Computed values

HSE06 predicts that amorphous Sb25Te66Se9 (remark: a learned potential made the glass) has a calculated band gap (tail states excluded) of 1.110 eV. HSE06 gives amorphous gallium-antimony-tellurium-selenium (11 at.% Ga, 16 at.% Sb, 56.2 at.% Te and 16.8 at.% Se) (remark: a learned potential made the glass) a calculated band gap (tail states excluded) of 1.369 eV. HSE06 predicts that amorphous Ge2Se3 (remark: a learned potential made the glass) has a calculated band gap (tail states excluded) of 2.092 eV. HSE06 predicts that amorphous germanium-arsenic-selenium (26 at.% Ge, 20 at.% As and 54 at.% Se) (remark: a learned potential made the glass) has a calculated band gap (tail states excluded) of 2.022 eV.